{"compound": "Sr2ScPd7P3", "space_group": "I-4m2", "method": "r2SCAN", "Im ε_inter at ħω = 0.5 eV": 45, "Im ε_inter at ħω = 0.75 eV": 48, "Im ε_inter at ħω = 1 eV": 21, "Im ε_inter at ħω = 1.25 eV": 23, "Im ε_inter at ħω = 1.5 eV": 20, "Im ε_inter at ħω = 2 eV": 17}
{"compound": "intermetallic Mg₂NiRh", "space_group": "No. 123", "method": "r2SCAN", "Im ε_inter at ħω = 3 eV": 7.4, "Im ε_inter at ħω = 5 eV": 4.5}
{"compound": "intermetallic Y₃IrIn₅", "space_group": "No. 189", "method": "r2SCAN", "Im ε_inter at ħω = 3 eV": 17, "Im ε_inter at ħω = 5 eV": 8.0}
{"compound": "AgZrSnS4", "space_group": "Imma", "method": "r2SCAN", "Im ε_inter at ħω = 0.5 eV": 1.1, "Im ε_inter at ħω = 0.75 eV": 0.36, "Im ε_inter at ħω = 1 eV": 0.19, "Im ε_inter at ħω = 1.25 eV": 1.3, "Im ε_inter at ħω = 1.5 eV": 4.8, "Im ε_inter at ħω = 2 eV": 4.4}